Computed values

We ran r2SCAN on tetragonal LaCuGe (I41md) and found that its number of 4s electrons per germanium atom in filled states is 1.4, its centroid of the occupied Ge 4s PDOS (EF = 0) is -8.44 eV, its number of 4p electrons per germanium atom in filled states is 3.3 and its centroid of the occupied Ge 4p PDOS (EF = 0) is -2.14 eV.
We ran r2SCAN on monoclinic CaB2S3O13 (P21/m) and found that its number of 2p electrons per boron atom in filled states is 1.1, its occupied B 2p band center relative to the valence band maximum is -7.03 eV, its number of 3p electrons per sulfur atom in filled states is 1.3, its occupied S 3p band center relative to the valence band maximum is -6.51 eV, its number of 2p electrons per oxygen atom in filled states is 4.9 and its occupied O 2p band center relative to the valence band maximum is -3.09 eV.
When tetragonal KIr2As2 (I4/mmm) is calculated with r2SCAN, the number of 3p electrons per potassium atom in filled states is 6.0, the centroid of the occupied K 3p PDOS (EF = 0) is -15.51 eV, the number of 5d electrons per iridium atom in filled states is 7.9, the centroid of the occupied Ir 5d PDOS (EF = 0) is -3.70 eV, the number of 4s electrons per arsenic atom in filled states is 1.7 and the centroid of the occupied As 4s PDOS (EF = 0) is -12.18 eV.
When orthorhombic Nb4VB6 (Cmmm) is calculated with r2SCAN, the number of 4d electrons per niobium atom in filled states is 4.1, the centroid of the occupied Nb 4d PDOS (EF = 0) is -3.25 eV, the number of 3d electrons per vanadium atom in filled states is 3.8, the centroid of the occupied V 3d PDOS (EF = 0) is -2.83 eV, the number of 2p electrons per boron atom in filled states is 2.5 and the centroid of the occupied B 2p PDOS (EF = 0) is -4.92 eV.